Computed values

## tetragonal Ac₂N₆ThV₂ (#139)
r²SCAN results
remark: the magnetic order is undecided
net magnetic moment: 0.00 μB/atom

## cubic BiCu₃O₄ (#223)
r2SCAN+U results
net magnetic moment: 0.25 μB/atom